triclinic LiMo3O16P3 (P-1, #2) was studied in r2SCAN+U, where its magnetic moment per atom equals 0.00 μB/atom.